Calculated properties

CsHfF5 (P4/mmm) | r2SCAN | ion-clamped dielectric constant: 2.00 | lowest Γ-point optical vibrational wavenumber: 18 1/cm | highest zone-centre phonon wavenumber with the longitudinal-optical (LO) correction: 604 1/cm
Cs2LiScCl6 (Fm-3m) | r2SCAN | ion-clamped dielectric constant: 3.03